[DFT (r2SCAN)] Tb4HfAl15 in R-3m: field gradient Vzz (Hf) = 5.86 ×10²¹ V/m², field gradient's asymmetry (Hf) = 0.00, quadrupole coupling size (Hf) = 478 MHz, highest NQR line (Hf) = 102 MHz
[r²SCAN+rVV10] Ca3As2 in P-3m1: field gradient Vzz (As) = 1.67 ×10²¹ V/m², field gradient's asymmetry (As) = 0.00, quadrupole coupling size (As) = 12.5 MHz, highest NQR line (As) = 6.27 MHz
[r²SCAN+rVV10] Fr3SiTe3 in C2/m: field gradient Vzz (Si) = -1.94 ×10²¹ V/m², field gradient's asymmetry (Si) = 0.02
[DFT (r2SCAN)] Ba3MgAg in Cmcm: field gradient Vzz (Mg) = 0.07 ×10²¹ V/m², field gradient's asymmetry (Mg) = 0.31, quadrupole coupling size (Mg) = 0.319 MHz, highest NQR line (Mg) = 0.094 MHz, field gradient Vzz (Ag) = 2.13 ×10²¹ V/m², field gradient's asymmetry (Ag) = 0.72